First-principles data

When ScNi2In2 (P4/nmm, tetragonal) is calculated with r2SCAN meta-GGA (remark: elastically unstable), the 11 component of the elastic stiffness tensor in Voigt notation is 87.8 GPa, the 12 component of the elastic stiffness tensor in Voigt notation is 123 GPa, the 13 component of the elastic stiffness tensor in Voigt notation is 86.1 GPa, the 33 component of the elastic stiffness tensor in Voigt notation is 148 GPa, the 44 component of the elastic stiffness tensor in Voigt notation is 0.2 GPa and the 66 component of the elastic stiffness tensor in Voigt notation is 55.7 GPa.